DFT results

Ca2AuGa (space group Fm-3m) | r²SCAN | cell volume V 381.3 Å³ | number of atoms in the cell 16
AsSb (space group P6_3mc) | r²SCAN+D3(BJ) | unit cell volume 125.1 Å³ | number of formula units Z 2 | volume per atom 31.28 Å³